{"formula": "amorphous ZrO₂-SiO₂-BaO (23 mol% SiO₂ and 14 mol% BaO, balance ZrO₂)", "xc": "r2SCAN+rVV10", "remark": "a learned potential made the glass", "density ρ [g/cm^3]": 4.75}
{"formula": "monoclinic Cu₆HfTaTe₇I", "sg": "Cm", "xc": "r2SCAN+rVV10", "density ρ [g/cm^3]": 6.94, "energy relative to the most stable decomposition products [meV per atom]": 35, "cohesive energy [eV/atom]": 4.03}